{"compound": "2H-WS2", "space_group": "P63/mmc", "method": "HSE06+SOC", "intrinsic Seebeck coefficient along the a axis at 900 K [μV K⁻¹]": -141}
{"compound": "CdCu2GeS2Se2", "space_group": "No. 42", "method": "r²SCAN+SOC", "remark": "The undoped crystal's own electrons and holes change the coefficient by 10 μV/K or more up to 10¹⁸ per cm³ at 600 K and up to 10¹⁹ at 900 K, and the second set's often at heavier doping and lower temperature too. Those values, of which some even have their sign reversed, hang on the gap, and on giving electrons and holes the same relaxation time. r2SCAN usually makes a gap too narrow. HSE06 gives these bands a gap of 1.19 eV", "intrinsic thermopower at room temperature [μV K⁻¹]": -594, "intrinsic thermopower at 600 K [μV K⁻¹]": -274, "intrinsic thermopower at 900 K [μV K⁻¹]": -177}
{"compound": "AgBi2CuO2Se2", "space_group": "No. 115", "method": "r²SCAN+SOC", "remark": "The undoped crystal's own electrons and holes change the coefficient by 10 μV/K or more up to 10¹⁹ per cm³ at 600 K and up to 10²⁰ at 900 K, and the second set's often at heavier doping and lower temperature too. Those values, of which some even have their sign reversed, hang on the gap, and on giving electrons and holes the same relaxation time. r2SCAN usually makes a gap too narrow. HSE06 gives these bands a gap of 0.83 eV", "intrinsic Seebeck coefficient along the a axis at room temperature [μV K⁻¹]": -275, "intrinsic Seebeck coefficient along the a axis at 600 K [μV K⁻¹]": -185, "intrinsic Seebeck coefficient along the a axis at 900 K [μV K⁻¹]": -156, "intrinsic c-axis thermopower at room temperature [μV K⁻¹]": -265, "intrinsic c-axis thermopower at 600 K [μV K⁻¹]": -105, "intrinsic c-axis thermopower at 900 K [μV K⁻¹]": -42}
{"compound": "GaInS2", "space_group": "No. 140", "method": "HSE06+SOC", "intrinsic thermopower at room temperature [μV K⁻¹]": -44, "intrinsic thermopower at 600 K [μV K⁻¹]": -20, "intrinsic thermopower at 900 K [μV K⁻¹]": -15}
{"compound": "NaPZn", "space_group": "No. 129", "method": "HSE06+SOC", "intrinsic thermopower at 900 K [μV K⁻¹]": -212}
{"compound": "Rh2WO6", "space_group": "P42/mnm", "method": "r²SCAN+SOC", "remark": "The undoped crystal's own electrons and holes change the coefficient by 10 μV/K or more up to 10²⁰ per cm³ at 300 K, up to 10²¹ at 600 K and up to 10²¹ at 900 K, and the second set's often at heavier doping and lower temperature too. Those values, of which some even have their sign reversed, hang on the gap, and on giving electrons and holes the same relaxation time. r2SCAN usually makes a gap too narrow. HSE06 gives these bands a gap of 1.21 eV", "intrinsic thermopower at room temperature [μV K⁻¹]": -24, "intrinsic thermopower at 600 K [μV K⁻¹]": -39, "intrinsic thermopower at 900 K [μV K⁻¹]": -70}
{"compound": "Bi4S3Se3", "space_group": "No. 26", "method": "r²SCAN+SOC", "remark": "The undoped crystal's own electrons and holes change the coefficient by 10 μV/K or more up to 10¹⁹ per cm³ at 900 K, and the second set's often at heavier doping and lower temperature too. Those values hang on the gap, and on giving electrons and holes the same relaxation time. r2SCAN usually makes a gap too narrow. HSE06 gives these bands a gap of 1.11 eV", "intrinsic Seebeck coefficient along the a axis at 600 K [μV K⁻¹]": -254, "intrinsic Seebeck coefficient along the a axis at 900 K [μV K⁻¹]": -242, "thermopower S (undoped, b direction, 600 K) [μV K⁻¹]": -114, "thermopower S (undoped, b direction, 900 K) [μV K⁻¹]": -124, "intrinsic c-axis thermopower at 600 K [μV K⁻¹]": -473, "intrinsic c-axis thermopower at 900 K [μV K⁻¹]": -333}
{"compound": "1T-HfS2", "space_group": "P-3m1", "method": "HSE06+SOC", "intrinsic thermopower at 900 K [μV K⁻¹]": -178}
{"compound": "CaO6Pt3", "space_group": "No. 65", "method": "HSE06+SOC", "intrinsic thermopower at 600 K [μV K⁻¹]": 524, "intrinsic thermopower at 900 K [μV K⁻¹]": 358}
{"compound": "Ir3Ge7", "space_group": "Im-3m", "method": "r²SCAN+SOC", "remark": "The undoped crystal's own electrons and holes change the coefficient by 10 μV/K or more up to 10²¹ per cm³ at 300 K, up to 10²¹ at 600 K and up to 10²¹ at 900 K, and the second set's often at heavier doping and lower temperature too. Those values hang on the overlap, and on giving electrons and holes the same relaxation time. HSE06 gives these bands no gap", "intrinsic thermopower at room temperature [μV K⁻¹]": 38, "intrinsic thermopower at 600 K [μV K⁻¹]": 43, "intrinsic thermopower at 900 K [μV K⁻¹]": 33}
{"compound": "CuAu-ordered InAlAs2", "space_group": "P-4m2", "method": "HSE06+SOC", "intrinsic thermopower at 900 K [μV K⁻¹]": -521}
{"compound": "CuAu-ordered AlAs2Ga", "method": "r²SCAN+SOC", "intrinsic Seebeck coefficient along the a axis at 900 K [μV K⁻¹]": -407, "intrinsic c-axis thermopower at 900 K [μV K⁻¹]": -344}
{"compound": "SbSe", "space_group": "Imm2", "method": "r²SCAN+SOC", "remark": "The undoped crystal's own electrons and holes change the coefficient by 10 μV/K or more up to 10²⁰ per cm³ at 300 K, up to 10²⁰ at 600 K and up to 10²⁰ at 900 K, and the second set's often at heavier doping and lower temperature too. Those values, of which some even have their sign reversed, hang on the overlap, and on giving electrons and holes the same relaxation time. r2SCAN can close a real gap. HSE06 gives these bands a gap of 0.02 eV", "intrinsic c-axis thermopower at room temperature [μV K⁻¹]": 28, "intrinsic c-axis thermopower at 600 K [μV K⁻¹]": 8, "intrinsic c-axis thermopower at 900 K [μV K⁻¹]": -7}